Simulation summary

Within HSEsol, Ag1 Ba1 Sb1 (space group P6_3/mmc) is found to have an energy of formation of -0.93 eV/atom.